DFT results

Task: estimate the DFT (r2SCAN) result for Zr3TaNi2 [Fmm2].
Answer: total DOS at the Fermi energy calculated with SOC 0.82 per eV per atom and E_coh (SOC) 5.83 eV/atom

Q: What does DFT (r2SCAN) give for MgRhSn2 [Cmcm]?
A: The total DOS at the Fermi energy calculated with SOC is 0.31 per eV per atom.

Task: estimate the r²SCAN+rVV10 result for La3P2Te [P-3m1].
Answer: total DOS at the Fermi energy calculated with SOC 0.26 per eV per atom

Task: estimate the DFT (r2SCAN) result for Ag2Au3In [Cmmm].
Answer: total DOS at the Fermi energy calculated with SOC 0.31 per eV per atom

Task: estimate the DFT (r2SCAN) result for BaTa2Nb2O6 [P4/mmm].
Answer: total DOS at the Fermi energy calculated with SOC 0.17 per eV per atom

Q: What does r²SCAN+rVV10 give for BaCu2Sb4 [Fddd]?
A: The total DOS at the Fermi energy calculated with SOC is 0.29 per eV per atom.

Task: estimate the DFT (r2SCAN) result for Y3RuPt2 [P4/mmm].
Answer: total DOS at the Fermi energy calculated with SOC 0.40 per eV per atom and E_coh (SOC) 5.73 eV/atom

Q: What does r²SCAN+U give for RbCoOs2O8 [C2/m]?
A: The total DOS at the Fermi energy calculated with SOC is 0.36 per eV per atom.

Q: What does DFT (r2SCAN) give for CoRhPt [C2/m]?
A: The total DOS at the Fermi energy calculated with SOC is 0.75 per eV per atom and the E_coh (SOC) is 5.07 eV/atom.

Q: What does DFT (r2SCAN) give for Pd4Ag3Bi [I4/mmm]?
A: The total DOS at the Fermi energy calculated with SOC is 0.33 per eV per atom.

Q: What does r²SCAN+rVV10 give for Ce2PdCuSb4 [P-4m2]?
A: The total DOS at the Fermi energy calculated with SOC is 0.67 per eV per atom.

Q: What does r²SCAN+rVV10 give for Y4GaTe2S [P2/m]?
A: The total DOS at the Fermi energy calculated with SOC is 0.40 per eV per atom.

Q: What does DFT (r2SCAN) give for Cu4Au3Al4 [I4/mmm]?
A: The total DOS at the Fermi energy calculated with SOC is 0.21 per eV per atom.

Task: estimate the DFT (r2SCAN) result for Pu2Au3Al4Si2 [Cmmm].
Answer: total DOS at the Fermi energy calculated with SOC 0.69 per eV per atom

Q: What does DFT (r2SCAN) give for HfTi4Fe5 [P4/mmm]?
A: The total DOS at the Fermi energy calculated with SOC is 0.18 per eV per atom and the E_coh (SOC) is 4.95 eV/atom.

Task: estimate the DFT (r2SCAN) result for Ti2NbPt9 [P4/mmm].
Answer: total DOS at the Fermi energy calculated with SOC 0.70 per eV per atom and E_coh (SOC) 5.94 eV/atom